DFT results

Zr5IrIn4 (#123)
functional: PET-OMat-S (machine-learned potential)
conventional cell volume (Z = 1): 213.0 Å³

TaAgCu (#129)
functional: PET-OMat-S (machine-learned potential)
conventional cell volume (Z = 2): 95.92 Å³

MgInCl5 (#71)
functional: hybrid DFT (HSE06)
conventional cell volume: 384.2 Å³
number of formula units Z: 2

FeTa3O6F6 (#2)
functional: r2SCAN+U+rVV10
conventional cell volume (Z = 1): 216.2 Å³

Sc2Fe3Ir (#166)
functional: DFT (r2SCAN)
conventional cell volume (hexagonal axes, Z = 3): 274.9 Å³

CsRbPdCl4 (Pmmm)
functional: r2SCAN+SOC
conventional cell volume (Z = 1): 246.4 Å³

Li17Zr9N17 (#8)
functional: DFT (r2SCAN)
conventional cell volume (Z = 2): 912.5 Å³

Ag3Bi (#25)
functional: DFT (LDA)
conventional cell volume (Z = 1): 77.74 Å³

RbZr4O2N3 (#166)
functional: DFT (r2SCAN)
conventional cell volume (hexagonal axes): 398.7 Å³
number of atoms in the cell: 30
volume per atom: 13.29 Å³

Hf5TaVC3 (#156)
functional: DFT (r2SCAN)
conventional cell volume (10 atoms): 160.6 Å³

Sr2Ru3O8 (#12)
functional: DFT (r2SCAN)
conventional cell volume (Z = 2): 359.6 Å³
volume per atom: 13.83 Å³

B20 osmium monosilicide
functional: PET-MAD-S 1.6 (machine-learned potential)
conventional cell volume: 107.5 Å³
number of atoms in the cell: 8

CsVF3 (P63/mmc)
functional: r2SCAN+U
conventional cell volume: 183.7 Å³
number of formula units Z: 2

LiNa2F6 (#150)
functional: DFT (r2SCAN)
conventional cell volume (Z = 1): 99.59 Å³

In2Al2N3As (C2)
functional: DFT (PBEsol)
conventional cell volume (16 atoms): 242.0 Å³

SrIrO4 (#15)
functional: DFT (PBEsol)
conventional cell volume (Z = 4): 354.3 Å³